r2SCAN meta-GGA gives BaCaAu$_{10}$ (space group Pmmm) a unit cell volume of 257.2 Å³ and a number of formula units Z of 1.

Stillinger-Weber (force field) predicts that Cd$_{6}$S$_{5}$Se (space group Cm) has a unit cell volume of 607.0 Å³ and a number of atoms in the cell of 24.

r2SCAN meta-GGA gives SrMgCr$_{2}$O$_{8}$ (space group I$\bar{4}$m2) a unit cell volume (Z = 2) of 323.7 Å³.

SevenNet-l3i5 (machine-learned potential) gives CaIrInGa$_{2}$Al (space group Pmma) a unit cell volume (Z = 2) of 237.1 Å³.

BEEF-vdW predicts that Ir$_{5}$Ni (space group P4/mmm) has a unit cell volume of 84.40 Å³ and a number of atoms in the cell of 6.

r2SCAN meta-GGA predicts that Lu$_{5}$(BO$_{3}$)$_{3}$(CO$_{3}$)$_{3}$ (space group P3) has a unit cell volume (58 atoms) of 727.3 Å³.

SevenNet-l3i5 (machine-learned potential) gives HfTiGe$_{2}$ (space group P2$_{1}$/m) a unit cell volume of 139.2 Å³, a number of formula units Z of 2 and a volume per atom of 17.40 Å³.

DFT (PBE) predicts that La$_{6}$ZnAlC$_{2}$ (space group P4/mmm) has a unit cell volume (Z = 1) of 284.2 Å³.

r2SCAN+rVV10 gives Tl2ThCl6 (space group P21/c) a unit cell volume (Z = 2) of 564.8 Å³.

r2SCAN+rVV10 predicts that C$_{22}$H$_{32}$Cl$_{2}$Cu$_{2}$N$_{6}$O$_{10}$ (space group P$\bar{1}$) has a unit cell volume of 642.3 Å³ and a number of formula units Z of 1.

PET-OMat-S (machine-learned potential) gives Ba$_{2}$AuIn$_{3}$ (space group Cm) a unit cell volume (Z = 2) of 384.6 Å³.

SCAN+rVV10 predicts that Co2WGe3 (space group P-4m2) has a unit cell volume of 85.91 Å³, a number of atoms in the cell of 6 and a volume per atom of 14.32 Å³.